At the r2SCAN meta-GGA level, chantalite (CaAl₂SiO₄(OH)₄) (at 300 kelvin) shows a third-order anharmonic force in classically sampled thermal configurations as a percent of the harmonic force of 15.

According to r2SCAN meta-GGA, tetragonal Ti₂FeIr₂CuIn₂ in P4̄m2, tetragonal has a compression modulus of 175 GPa.